Simulation summary

DFT (PBEsol) predicts that monoclinic AlGaInP₃ in Cc, #9 has a volume of the conventional unit cell (Z = 4) of 523.9 Å³ and a volume per atom of 21.83 Å³. DFT (PBEsol) predicts that orthorhombic BIn₃N₃P in Amm2, #38 has a volume of the conventional unit cell of 233.9 Å³, a number of atoms in the cell of 16 and a volume per atom of 14.62 Å³. r2SCAN meta-GGA predicts that tetragonal InPd₂Pt in P4/mmm, #123 has a volume of the conventional unit cell of 64.16 Å³ and a number of atoms in the cell of 4. PET-OMat-S (machine-learned potential) predicts that cubic K₃CoF₆ (potassium hexafluorocobaltate(III)) in Fm3̄m, #225 has a volume of the conventional unit cell (Z = 4) of 666.2 Å³. r²SCAN+rVV10 gives Hg4Te3S in I-42m a volume of the conventional unit cell of 517.4 Å³ and a number of atoms in the cell of 16. PET-OMat-S (machine-learned potential) gives orthorhombic AlNbW in Imma, #74 a volume of the conventional unit cell of 201.1 Å³, a number of atoms in the cell of 12 and a volume per atom of 16.75 Å³. DFT (PBEsol) gives monoclinic BrCsGeI₂ in Cm, #8 a volume of the conventional unit cell (10 atoms) of 392.3 Å³. r²SCAN+U predicts that orthorhombic Cl₂Cr₂O in Fddd, #70 has a volume of the conventional unit cell of 754.4 Å³ and a number of atoms in the cell of 40. r²SCAN+rVV10 gives trigonal ZrSe₂ (zirconium diselenide) in P3̄m1, #164 a volume of the conventional unit cell of 77.03 Å³ and a number of formula units Z of 1. MACE-MPA-0 (machine-learned potential) predicts that Hf2NbSiO8 in Cmm2 has a volume of the conventional unit cell of 272.4 Å³ and a number of atoms in the cell of 24. PET-OMat-S (machine-learned potential) predicts that trigonal Be₃Hg₂S₆Zn in P3m1, #156 has a volume of the conventional unit cell of 229.5 Å³, a number of atoms in the cell of 12 and a volume per atom of 19.13 Å³. HSE06 hybrid DFT predicts that In3Y4BN8 in P3m1 has a volume of the conventional unit cell (Z = 1) of 252.4 Å³ and a volume per atom of 15.78 Å³.